{"formula": "Co₅Ni₆Pt", "sg": "Cmmm", "xc": "r2SCAN meta-GGA", "E_hull [meV/atom]": 22, "atomization energy per atom [eV atom⁻¹]": 4.80, "D(EF) [per eV per atom]": 0.71, "unrenormalised electronic heat capacity coefficient [mJ/(mol K²)]": 19.9, "density [g/cm^3]": 10.51, "formation enthalpy with spin-orbit coupling [eV atom⁻¹]": -0.029}
{"formula": "Ti₂Co₂NiCuIn₂", "sg": "P4̄m2", "case": "double counting: fixed, bands: r2scan, kelvin: 600", "xc": "r2SCAN+DMFT at 600 K with a fixed double counting", "electronic heat capacity coefficient by DMFT [mJ/(mol K²)]": 22.4}
{"formula": "ZrGeSb", "sg": "P4/nmm", "xc": "r2SCAN meta-GGA", "phonon contribution to the entropy (T = 50 K) [J/(mol K)]": 8.7, "phonon contribution to the entropy (T = 100 K) [J/(mol K)]": 34.2, "phonon contribution to the entropy (T = 200 K) [J/(mol K)]": 76.2, "phonon contribution to the entropy (T = 298 K) [J/(mol K)]": 104.1, "phonon contribution to the entropy (T = 600 K) [J/(mol K)]": 155.1, "phonon contribution to the entropy (T = 1000 K) [J/(mol K)]": 193.2}
{"formula": "HoCuS2", "sg": "Pnma", "xc": "r2SCAN meta-GGA", "phonon contribution to the entropy (T = 50 K) [J/(mol K)]": 18.0, "phonon contribution to the entropy (T = 100 K) [J/(mol K)]": 50.0, "phonon contribution to the entropy (T = 200 K) [J/(mol K)]": 101.6, "phonon contribution to the entropy (T = 298 K) [J/(mol K)]": 137.2, "phonon contribution to the entropy (T = 600 K) [J/(mol K)]": 204.0, "phonon contribution to the entropy (T = 1000 K) [J/(mol K)]": 254.4}
{"formula": "ScPd₄Ga", "sg": "C2/m", "xc": "r2SCAN meta-GGA", "E_hull [meV/atom]": 78, "atomization energy per atom [eV atom⁻¹]": 4.61, "D(EF) [per eV per atom]": 0.34, "unrenormalised electronic heat capacity coefficient [mJ/(mol K²)]": 4.74, "density [g/cm^3]": 9.65}
{"formula": "AlV₄Se₈", "sg": "F4̄3m", "xc": "r2SCAN meta-GGA", "E_hull [meV/atom]": 12, "atomization energy per atom [eV atom⁻¹]": 4.23, "D(EF) [per eV per atom]": 0.07, "unrenormalised electronic heat capacity coefficient [mJ/(mol K²)]": 2.1, "density [g/cm^3]": 5.39}
{"formula": "CaAgGe", "sg": "Imm2", "xc": "r2SCAN meta-GGA", "E_hull [meV/atom]": 8, "atomization energy per atom [eV atom⁻¹]": 3.47, "D(EF) [per eV per atom]": 0.30, "unrenormalised electronic heat capacity coefficient [mJ/(mol K²)]": 2.10, "density [g/cm^3]": 5.72}
{"formula": "Ca₂MnWO₆", "sg": "R3", "xc": "r2SCAN+U", "isochoric heat capacity CV at T = 50 K [J/(mol K)]": 30, "isochoric heat capacity CV at T = 100 K [J/(mol K)]": 85, "isochoric heat capacity CV at T = 200 K [J/(mol K)]": 160, "isochoric heat capacity CV at T = 298 K [J/(mol K)]": 197, "isochoric heat capacity CV at T = 600 K [J/(mol K)]": 233, "isochoric heat capacity CV at T = 1000 K [J/(mol K)]": 243}